Simulation summary

LiKSO4 (space group #216) | DFT (PBEsol) (remark: doubtful) | harmonic mean of the directional hole effective masses 2.563 m₀
PtB (space group #164) | DFT (r2SCAN) | ε2^inter(0.5 eV) 6.3 | ε2^inter(0.75 eV) 21 | ε2^inter(1 eV) 30 | ε2^inter(1.25 eV) 20 | ε2^inter(1.5 eV) 19 | ε2^inter(2 eV) 26
AlB2-type TaB2, (11-20) facet, 9.3 Å film | DFT (PBEsol) | work function Φ 4.83 eV [measured: TaB2 (P6/mmm): work function = 4.09 eV (298 K)]
Ni5Pd2Fe (space group #139), (100) facet, 3.6 Å film | hybrid DFT (HSE06) (remark: doubtful: it includes the strain energy of another functional's geometry) | surface energy γ 1.57 J m-2
NbNaB4 (space group #191) | DFT (r2SCAN) | unscreened Drude plasma frequency ħω_p 2.96 eV | unscreened plasma energy (minimum over polarisation directions) 1.12 eV | first (lowest) plasmon energy 7.98 eV | fraction of incident sunlight absorbed by an opaque specimen 55 % | visible light transmittance of a 10 nm film 36 % | bandwidth of hyperbolic dispersion 0.00 eV
HfS2 (space group #194), conduction electrons | r2SCAN with spin–orbit coupling | Seebeck coefficient α for a doping density of 1e+18/cm³ at 600 K -642 μV/K | Seebeck coefficient α for a doping density of 1e+19/cm³ at 600 K -444 μV/K | Seebeck coefficient α for a doping density of 1e+20/cm³ at 600 K -252 μV/K | Seebeck coefficient α for a doping density of 1e+21/cm³ at 600 K -96 μV/K
orthorhombic CdP2(100)/orthorhombic GdGaO3(100) stack | r2SCAN+rVV10 | work of separation 1.05 J m-2 | shortest interfacial contact distance 2.27 Å | interface dipole 0.306 eV
In5AlNAs5 (space group Cm) | DFT (PBEsol) | DOS within ~0.4 eV of EF 0.139 states/eV per atom